Computed values

Q: What does PBEsol give for tetragonal PdCo2Pt3Ni2 [P4mm]?
A: The volume of the unit cell (Z = 1) is 103.0 Å³ and the volume per atom is 12.88 Å³.

Q: What does r2SCAN give for monoclinic Ac2CdRuO6 [P21/c]?
A: The conventional cell volume (20 atoms) is 284.8 Å³ and the volume per atom is 14.24 Å³.

Q: What does PBEsol give for rhombohedral MgAu4CuAl2 [R-3m]?
A: The unit cell volume (hexagonal axes, Z = 3) is 375.7 Å³ and the volume per atom is 15.65 Å³.

Task: estimate the r2SCAN+D4 result for monoclinic SbTeI [C2/m].
Answer: conventional cell volume 435.2 Å³ and number of formula units Z 4

Q: What does PBEsol give for monoclinic Sc6TeS4 [C2/m]?
A: The volume of the unit cell (Z = 2) is 423.8 Å³.

Task: estimate the PET-MAD-S 1.6 (machine-learned potential) result for orthorhombic Pd3Se [Cmcm].
Answer: conventional cell volume 264.2 Å³, number of atoms in the cell 16 and volume per atom 16.51 Å³

Task: estimate the r2SCAN+rVV10 result for rhombohedral Sr2AgO2Cl [R-3m].
Answer: volume of the conventional unit cell (hexagonal axes, 18 atoms) 392.6 Å³

Q: What does r2SCAN give for cubic MgYZnGa [F-43m]?
A: The cell volume V (Z = 4) is 319.4 Å³.

Task: estimate the r2SCAN result for orthorhombic Sr4V2O4(Se2O5)(SeO3)4 [Fdd2].
Answer: unit cell volume (Z = 8) 3971 Å³ and volume per atom 15.04 Å³

Task: estimate the r2SCAN+rVV10 result for trigonal LuScTeO6 [P312].
Answer: unit-cell volume (9 atoms) 111.8 Å³ and volume per atom 12.42 Å³

Q: What does PBEsol give for MgCdSSe [Pmm2]?
A: The conventional cell volume is 304.4 Å³ and the number of formula units Z is 3.

Q: What does r2SCAN give for monoclinic Sn2Si7Ge [Cm]?
A: The conventional cell volume is 459.4 Å³, the number of formula units Z is 2 and the volume per atom is 22.97 Å³.